We ran r2SCAN+rVV10 on CuSe₆Br₂ (P-1) and found that its effective mass of electrons is 4.20 m0.
We ran DFT-r2SCAN on AgZn₃Al (Cm) and found that its unscreened intraband plasma energy is 7.98 eV, its unscreened plasma energy (minimum over polarisation directions) is 6.87 eV, its lowest plasmon energy ħω_pl is 12.13 eV, its plasmonic quality factor −ε_1/ε_2 at 633 nm is 1.2, its opaque-surface solar absorptance α_sol is 18 % and its luminous transmittance of a 10 nm thick film is 16 %.
We ran r2SCAN+rVV10 on a NaCl(100)/InGaAs₂(001) [zincblende (100)] stack and found that its work of separation is 0.22 J/m^2, its closest atomic contact across the interface is 2.61 Å and its interface dipole is -0.70 eV.
We ran r2SCAN+rVV10 on P21/c HfO2(11-1) on Fm-3m BaSe(100) and found that its work of separation is 0.639 J/m^2, its closest atomic contact across the interface is 2.65 Å and its interface dipole is 0.762 eV.
When CaIrZn₁₁ (C2/m) is calculated with DFT-r2SCAN, the volume-specific absorption cross-section σ_abs/V of a small sphere in H₂O (400–700 nm) is 15 μm²/μm³ and the volume-specific absorption cross-section σ_abs/V of a small sphere in H₂O (700–1350 nm) is 3.2 μm²/μm³.
We ran r2SCAN+rVV10 on AgBi2TeS3 (R-3m) and found that its incompressibility is 55 GPa.
When K₂AcSbTe₄ (P2/m) is calculated with DFT-HSE06, the calculated min. direct gap is 1.90 eV, the calculated band gap with SOC is 1.49 eV and the calculated min. direct gap (incl. SOC) is 1.69 eV.
We ran PET-OMat-S (machine-learned potential) on PtAl₄Si (P4/mmm) and found that its incompressibility is 91 GPa.
We ran r2SCAN with HSE06 band edges on interstitial V in BaV8O21 (P-1) (remark: further charges may be stable) and found that its zero-phonon line energy E_ZPL for capture of a hole by the defect with charge +4 is 1.88 eV, its reorganization energy for hole capture by the q = +4 defect is 0.85 eV, its average vibrational quantum for hole capture by a center of charge +4 is 83 meV, its lower bound on the Huang–Rhys factor S for hole capture in charge state +4 is 10.2, its classical NMP hole-capture barrier (initial charge state +4) is 0.31 eV and its luminescence peak if a centre of charge +4 captures a hole radiatively is 1.03 eV.
When Sc₃Pd₄Ge₂Si₂ (Immm) is calculated with DFT-r2SCAN, the incompressibility is 141 GPa.
We ran r2SCAN+rVV10 on Cs₂BaSrBr₆ (P2₁/c) and found that its ΔE_hull is 45 meV/atom, its cohesive energy of the solid is 3.75 eV/atom and its mass density is 3.85 g cm⁻³.
When NiAg8In5 (Amm2) (at 5 GPa) is calculated with DFT-r2SCAN, the average volume per atom is 18 Å^3/atom.
We ran r2SCAN+rVV10 on RbKAuP (P2₁/m) and found that its ΔE_hull is 3 meV/atom, its cohesive energy of the solid is 2.84 eV/atom, its mass density is 5.09 g cm⁻³ and its formation energy E_f calculated with spin–orbit coupling (SOC) is -0.563 eV/atom.
When C_O in Ba₄Ti₃O₁₀ (Fmm2) (8d (0.24, 0, 0.27), at the defect's most favourable chemical potentials) is calculated with r2SCAN with HSE06 band edges (remark: further charges may be stable), the defect formation energy of the 0 charge state for E_F at the valence band edge is 3.91 eV and the defect formation energy of the -1 charge state for E_F at the valence band edge is 6.67 eV.
When SrZrPt2 (P4/mmm) is calculated with DFT-PBEsol, the enthalpy of formation is -0.9 eV/atom.
We ran DFT-r2SCAN on SrMg₂N₂ (P-3m1) (T/K = 600) and found that its median phonon mean free path for heat conduction is 17 nm, its median speed of heat-carrying phonons is 3.9 km s⁻¹ and its median τ_ph (heat carriers) is 4.6 ps.
We ran DFT-PBEsol on ordered ZnS₀.₅Te₀.₅ (R3m) (shear strain of +5.4% between the [0001] and [1-100] directions) and found that its calculated VBM–CBM gap is 0.3 eV. In experiments on unstrained ZnS0.5Te0.5 (alloy), the band gap is 2.36 eV.
When Rb₂KTlCl₆ (P2₁/c) is calculated with r2SCAN+rVV10 shifted to the HSE06 gap, the lowest photon energy with direct absorption coefficient α_dir ≥ 1 μm⁻¹ is 4.04 eV, the calculated onset–gap separation (E_onset − E_gap) is 0.15 eV, the lowest photon energy with direct absorption coefficient α_dir ≥ 10 μm⁻¹ is 4.18 eV, the direct contribution to the absorption coefficient at 589 nm is 0.00 per μm and the maximum theoretical PV efficiency for a 0.5-micrometer-thick absorber (direct absorption only) is 0.0 %.
When Na₂NiH₅ (P4/mmm) is calculated with DFT-r2SCAN, the ρλ figure of merit along the worst transport axis is 72.0 ×10⁻¹⁶ Ω m².
When HfIr₂Zn (Fm-3m) is calculated with DFT-r2SCAN, the enthalpy of formation is -0.8 eV/atom.
When CoFeO(PO₄) (Pnma) (T/K = 600) is calculated with r2SCAN+U, the frequency at which the normalised accumulated lattice thermal conductivity reaches 50% is 66 cm^-1 and the frequency at which the normalised accumulated lattice thermal conductivity reaches 90% is 314 cm^-1.
When Ge5As2Te8 (P-3m1) is calculated with r2SCAN+rVV10, the Fermi-level density of states g(E_F) in the presence of SOC is 0.006 per eV per atom.
When ScCuSe₂ (R-3m) is calculated with DFT-HSE06, the mass density is 4.365 g cm⁻³, the mean nearest-neighbour distance is 2.377 Å, the unit-cell parameter a is 3.972 Å, the unit cell dimension c is 22.26 Å and the average first-shell bond length around the Se site is 2.266 Å. As measured, ScCuSe2 (trigonal, P-3) has a density of 5.39 g/cm³ (X-ray).
We ran DFT-r2SCAN on La₂RhIn₈ (P4/mmm) and found that its g(E_F) is 0.39 per eV per atom.